DFT results

Formula & Symmetry & System & Functional & Lowest optical phonon frequency at Γ (imaginary shown as negative) [cm^-1] \\
\hline
C14H8S6 & P21/c, #14 & at 1 GPa & r²SCAN+D3(BJ) & 17.38 \\